First-principles data

formula & symmetry & method & lowest direct QP gap from one-shot GW starting from HSE06 [eV] & difference between the lowest direct and fundamental band gaps (E_dir − Eg) from G₀W₀ on top of HSE06 [eV] \\
\hline
BrF₃K₂Pd & Pmc2₁ & G₀W₀@HSE06 & 4.79 & 0.01 \\